DFT results

Compound, Space group, Functional, Result
rock-salt calcium sulfide, -, Boltzmann equation in r2SCAN, "ratio of coherence conductivity κ_c to total lattice thermal conductivity κ_L at 300 K (BTE with the r2SCAN functional) 0.35 %; max/min LTC anisotropy at 300 K (DFT-r2SCAN + BTE) 1.00; r2SCAN phonon thermal conductivity κ_ph in the direction of poorest heat conduction at 300 K 27.03 W m-1 K-1; r2SCAN BTE mode-averaged phonon linewidth normalized by frequency at 300 K 0.64 %; κ_l,avg (300 K, phonon BTE, r2SCAN) 27.03 W m-1 K-1"
tristrontium tungstate (Sr3WO6), P2_1/c, Boltzmann equation in r2SCAN, "ratio of coherence conductivity κ_c to total lattice thermal conductivity κ_L at 300 K (BTE with the r2SCAN functional) 27.29 %; max/min LTC anisotropy at 300 K (DFT-r2SCAN + BTE) 1.15; lattice contribution to the thermal conductivity along the least conducting axis at 300 K, calculated by solving the BTE with the r²SCAN functional 1.64 W m-1 K-1; r2SCAN BTE mode-averaged phonon linewidth normalized by frequency at 300 K 5.04 %; average κ_L (r2SCAN, 300 K) 1.7 W m-1 K-1"